## hexagonal WO₂ (space group P6₃/mmc), temperature: 300
r²SCAN+U+rVV10 results
largest eigenvalue of κ_lat (r2SCAN+U, phonon BTE, T = 300 K): 255.42 W/m-K
lowest directional κ_L at 300 K (r2SCAN+U, phonon BTE): 3.20 W/m-K
lattice thermal conductivity anisotropy κ_max/κ_min at 300 K (r2SCAN+U, BTE): 79.92
κ_l,avg (300 K, isotopically pure, BTE, r²SCAN+U): 182.09 W/m-K
mean phonon Γ/ω at 300 K (r2SCAN+U BTE): 0.4 %
κ_C/(κ_P + κ_C) at T = 300 K (r2SCAN+U phonon BTE): 0.0 %